## Lu3S2Se in P-3m1
phonons alone in r2SCAN, at 300 K results
electron λ_mfp (300 K, r2SCAN): 2.7 nm

## Pd7Se4 in P21212
phonons alone in r2SCAN, at 300 K results
electron λ_mfp (300 K, r2SCAN): 3.3 nm

## B4BeHo in Cmmm
phonons alone in r2SCAN, at 300 K results
electron λ_mfp (300 K, r2SCAN): 18.0 nm